formula	symmetry	theory	calculated excess of the least direct gap over the band gap by G0W0, before the exciton [eV]
alpha-SrCN₂	-	G0W0@r2SCAN	0.61
Zn₁₄As₂S₁₇	Cm, no. 8	G0W0@r2SCAN	0.01
Na2LiPO4	Pc	G0W0@r2SCAN	0.11
LiZn₂InSe₄	Pc, no. 7	G0W0@r2SCAN	0.00